At the PBEsol+DMFT level, the L12 VCo3 (111) surface (film thickness 8.0 Å) shows a γel of 22.344 mJ/(mol K²). At the DFT (r2SCAN) level, Hf4Ru3Zn [Pmmm, #47] shows an energy above the hull (EAH) of 24 meV atom⁻¹, a crystal binding energy relative to isolated atoms of 6.41 eV per atom, a N(EF) of 0.22 per eV per atom, a Sommerfeld parameter γ from the bare DOS at EF of 4.16 mJ/(mol K²), a theoretical density of 13.14 g/cc and a formation energy with SOC of -0.694 eV per atom. At the DFT (r2SCAN) level, TbNiB4 [I4/mmm, #139] shows an energy above the hull (EAH) of 0.0 meV atom⁻¹, a N(EF) of 0.28 per eV per atom, a Sommerfeld parameter γ from the bare DOS at EF of 3.96 mJ/(mol K²) and a theoretical density of 7.20 g/cc. According to DFT (r2SCAN), lanthanum fluoroselenide (LaSeF) [P63/mmc, #194] has a Cv(50 K) of 23.4 J/(mol K), a Cv(100 K) of 47.4 J/(mol K), a Cv(200 K) of 64.8 J/(mol K), a Cv(298 K) of 69.9 J/(mol K), a Cv(600 K) of 73.5 J/(mol K) and a Cv(1000 K) of 74.4 J/(mol K).